Simulation summary

SrGeTeO6 [P-31c] by r2SCAN -> volume of the unit cell (Z = 2) 243.2 Å³